With DFT-r2SCAN, we obtain for alpha-Ta a cell volume V of 36.09 Å³ and a number of atoms in the cell of 2.

With DFT-PBE, we obtain for SnSi2O6 (C222) a cell volume V of 295.9 Å³ and a number of formula units Z of 2.

With SevenNet-0 (machine-learned potential), we obtain for InGa3O6 (Cm) a volume of the unit cell (20 atoms) of 245.5 Å³.

With DFT-PBEsol, we obtain for WMo2Pt2 (I4mm) a volume of the conventional unit cell of 152.9 Å³, a number of atoms in the cell of 10 and a volume per atom of 15.29 Å³.

Calculations on LiLaNiSi (F-43m) with DFT-PBEsol yield a unit cell volume (Z = 4) of 264.7 Å³.

With PET-MAD-S 1.6 (machine-learned potential), we obtain for Al4PAsSb2 (I-4) a volume of the unit cell of 405.2 Å³ and a number of atoms in the cell of 16.

With DFT-r2SCAN, we obtain for CuNi6O12 (C2/m) a cell volume (38 atoms) of 380.4 Å³.

With DFT-PBE, we obtain for HfZrTiNi3Sn3 (Cm) a conventional cell volume of 336.5 Å³, a number of formula units Z of 2 and a volume per atom of 18.69 Å³.

Calculations on Cu3Te2S (Cmcm) with DFT-r2SCAN yield a unit-cell volume of 515.0 Å³ and a number of formula units Z of 4.

Calculations on CaAl4As4S (P3m1) with DFT-r2SCAN yield a unit-cell volume of 460.8 Å³, a number of formula units Z of 2 and a volume per atom of 23.04 Å³.

Calculations on Ga3HfCl7 (Cm) with r2SCAN+rVV10 yield a unit cell volume (22 atoms) of 587.6 Å³.

Calculations on LaCuSe2 (P21/c) with DFT-r2SCAN yield a unit cell volume of 373.9 Å³ and a number of formula units Z of 4.

With r2SCAN+rVV10, we obtain for Pb5SnSe6 (Amm2) a unit cell volume of 677.0 Å³, a number of formula units Z of 2 and a volume per atom of 28.21 Å³.

With DFT-PBEsol, we obtain for W3Ag (Pm-3m) a cell volume V of 62.59 Å³ and a number of formula units Z of 1.

With DFT-HSE06, we obtain for CaBePH (P4/nmm) a cell volume (8 atoms) of 112.3 Å³.

Calculations on MgPb2SnSe4 (C2/m) with DFT-PBEsol yield a unit-cell volume (16 atoms) of 415.0 Å³.

Calculations on MgMnWO6 (P42nm) with r2SCAN+U yield a volume of the unit cell (18 atoms) of 185.8 Å³ and a volume per atom of 10.32 Å³.

With DFT-HSE06, we obtain for ZrNbO4F (P2221) a volume of the unit cell of 185.5 Å³ and a number of atoms in the cell of 14.

Calculations on La2RhAg (R3m) with DFT-r2SCAN yield a volume of the unit cell (hexagonal axes, 12 atoms) of 344.2 Å³.

Calculations on Bi10Te3 (R-3m) with r2SCAN+D4 yield a volume of the unit cell (hexagonal axes) of 1393 Å³, a number of formula units Z of 3 and a volume per atom of 35.71 Å³.

With DFT-HSE06, we obtain for MgGe2O5 (Cmcm) a conventional cell volume (32 atoms) of 337.0 Å³ and a volume per atom of 10.53 Å³.

Calculations on NaMo2O4 (P-1) with DFT-HSE06 yield a volume of the unit cell (14 atoms) of 170.9 Å³.

Calculations on tavorite-type LiV(PO4)F with DFT-r2SCAN yield a unit cell volume of 173.9 Å³ and a number of formula units Z of 2.

Calculations on Zn3O2S (Imm2) with DFT-PBE yield a cell volume V of 174.5 Å³, a number of formula units Z of 2 and a volume per atom of 14.54 Å³.

With DFT-r2SCAN, we obtain for InBiO4 (Cmmm) a conventional cell volume (Z = 2) of 160.4 Å³ and a volume per atom of 13.36 Å³.

With PET-MAD-S 1.6 (machine-learned potential), we obtain for Zn3PSb (Pmm2) a unit cell volume of 104.8 Å³ and a number of atoms in the cell of 5.

With r2SCANh, we obtain for TlPbGaF6 (P3) a unit cell volume of 141.8 Å³ and a number of formula units Z of 1.

With r2SCAN+rVV10, we obtain for ScSiTe3 (R-3) a cell volume V (hexagonal axes) of 916.2 Å³ and a number of atoms in the cell of 30.

Calculations on CTe2 (Pbcn) with r2SCAN+D3(BJ) yield a unit-cell volume of 418.7 Å³ and a number of atoms in the cell of 12.

Calculations on InMo (Pm-3m) with revPBE yield a cell volume V of 37.63 Å³ and a number of atoms in the cell of 2.

Calculations on cubic perovskite PbZrO3 with DFT-PBEsol yield a conventional cell volume of 70.67 Å³ and a number of formula units Z of 1.

Calculations on Nb2V3Fe (P63/mmc) with DFT-PBEsol yield a unit-cell volume of 169.8 Å³ and a number of formula units Z of 2.